compound  space group  method  result
KAg2SbS4  I-42m  MS2  unit-cell volume (16 atoms) 406.9 Å³
TeAsI  P21/m  r2SCAN+D3(BJ)  conventional cell volume 197.9 Å³; number of atoms in the cell 6
Fe2NiZnN  P4/mmm  r2SCAN meta-GGA  volume of the conventional unit cell 54.05 Å³; number of atoms in the cell 5
phenacite-type lithium orthomolybdate  -  r2SCAN meta-GGA  cell volume V (hexagonal axes) 1691 Å³; number of formula units Z 18
zinc monosulfide  I-43d  r2SCAN meta-GGA  cell volume V (Z = 12) 456.0 Å³; volume per atom 19.00 Å³
HgIn4As4Te  R3m  MACE-MPA-0+D3(BJ) (machine-learned potential)  volume of the conventional unit cell (hexagonal axes) 900.4 Å³; number of atoms in the cell 30
In5O5(OH)Cl4  Cmc2_1  optB86b-vdW  unit cell volume (64 atoms) 1130 Å³
ZrAuIn  P-6m2  r2SCAN meta-GGA  unit cell volume (Z = 1) 61.05 Å³; volume per atom 20.35 Å³
HfSi2N4  R3m  AM05  unit-cell volume (hexagonal axes) 421.0 Å³; number of atoms in the cell 42
Al5InSb2As4  P3m1  DFT (PBEsol)  unit cell volume 309.8 Å³; number of atoms in the cell 12
Ti3B  P2_1/m  r2SCAN meta-GGA  unit-cell volume 224.2 Å³; number of atoms in the cell 16
MgSc2Sn  P4/mmm  DFT-LDA  unit cell volume (4 atoms) 82.73 Å³
SrBaHfZrO6  P4/mmm  r2SCAN meta-GGA  volume of the conventional unit cell 287.2 Å³; number of formula units Z 2
delafossite LuAgO2  R-3m  r2SCAN meta-GGA  unit cell volume (hexagonal axes) 188.8 Å³; number of formula units Z 3
Sb4As2Te3  P-3m1  r2SCAN+rVV10  conventional cell volume (Z = 1) 259.6 Å³
CsCo3O6  C2/m  r2SCAN meta-GGA  cell volume V (Z = 2) 286.4 Å³
NiCu5  C2/m  MEAM (force field)  unit cell volume (12 atoms) 139.7 Å³
Sr2NiPt3Si4  P-4m2  PET-OMat-S (machine-learned potential)  conventional cell volume (Z = 1) 182.1 Å³
Lu2Ti3O7S2  P2_1/m  HSE06 hybrid DFT  volume of the conventional unit cell 439.0 Å³; number of formula units Z 2
RaMnF4  Cmc21  r2SCAN+U  unit-cell volume (Z = 4) 397.9 Å³
Y2BiSb  P4/mmm  r2SCAN meta-GGA  cell volume V (Z = 1) 122.9 Å³; volume per atom 30.72 Å³
tin(IV) oxide  Pnma  HSE06 hybrid DFT  cell volume (Z = 8) 326.6 Å³
Pd4Te  Cmcm  r2SCAN meta-GGA  conventional cell volume (Z = 4) 373.4 Å³; volume per atom 18.67 Å³
ThAuSn  P3m1  r2SCAN meta-GGA  unit cell volume (3 atoms) 78.03 Å³; volume per atom 26.01 Å³